Simulation summary

formula	symmetry	functional	remark	result
Hf4AuC2P	P-6m2, hexagonal	PBEsol	-	conventional cell volume 123.2 Å³; number of atoms in the cell 8
Ni4GeSi	Pmmn, orthorhombic	MACE-MPA-0 (machine-learned potential)	-	unit-cell volume 137.0 Å³; number of formula units Z 2; volume per atom 11.42 Å³
Ga6N4PAs	P3m1, trigonal	r2SCAN	-	unit cell volume 172.8 Å³; number of atoms in the cell 12
In3Al3PSb5	Pm	PBEsol	-	unit cell volume 361.2 Å³; number of formula units Z 1
SrAg	Pm-3m, cubic	PBE	-	cell volume (Z = 1) 61.02 Å³
Pd2Ni4ZnCd5	I4/mmm, tetragonal	PBEsol	-	cell volume V 350.9 Å³; number of formula units Z 2
Mo6SnS8	R-3	LDA	-	unit cell volume (hexagonal axes, Z = 3) 793.6 Å³
BaIr2P2	I4/mmm, tetragonal	r2SCAN	-	unit cell volume (10 atoms) 199.9 Å³
Ga2B3P5	Cm, monoclinic	LDA	-	volume of the conventional unit cell (Z = 2) 287.6 Å³
Pd3Al2	I4/mmm, tetragonal	HSE06	-	unit cell volume 143.3 Å³; number of formula units Z 2
ZrNbSe4	P-3m1, trigonal	GFN1-xTB (tight binding)	doubtful: it relaxed to a cell whose proportions differ from the given one's by over 8%	volume of the unit cell (6 atoms) 128.3 Å³
Sc4Hf3Zr2C6N2HF	R-3m, rhombohedral	r2SCAN	-	unit cell volume (hexagonal axes) 1387 Å³; number of atoms in the cell 114; volume per atom 12.17 Å³